First-principles data

Ti$_4$AsPS$_4$ (space group P2/m, monoclinic)
functional: HISS
remark: doubtful: it includes the strain energy of another functional's geometry
energy of mixing from Ti2PS2 and Ti2AsS2 in the R-3m structure: 1.153 meV/atom